First-principles data

Q: What does r2SCAN give for hexagonal InTa4SiC2 (space group P-6m2)?
A: The occupation n_3p per Si atom is 2.9, the EF-referenced center of mass of the occupied Si 3p partial DOS is -3.63 eV, the occupation n_2p per C atom is 3.3 and the EF-referenced center of mass of the occupied C 2p partial DOS is -5.24 eV.

Task: estimate the r2SCAN+rVV10 result for orthorhombic SnAg2Se3 (space group Fdd2).
Answer: K/G 3.90, longitudinal wave speed cL 2.99 km s⁻¹, transverse speed of sound 1.31 km s⁻¹, average elastic wave velocity vm 1.48 km s⁻¹, TD 148 K and minimum lattice thermal conductivity 0.35 W m⁻¹ K⁻¹

Q: What does r2SCAN with HSE06 band edges give for a F-for-O substitution in triclinic lithium ditungstate (Li2W2O7) (space group P-1) (Wyckoff position 2i (0.08, 0.71, 0.87)) (remark: further charges may be stable)?
A: The emission linewidth at 300 K for hole capture by the 0 charge state is 0.67 eV.

Task: estimate the r2SCAN+rVV10 result for C16H10S2 (space group P-1).
Answer: electron effective mass 2.40 m_e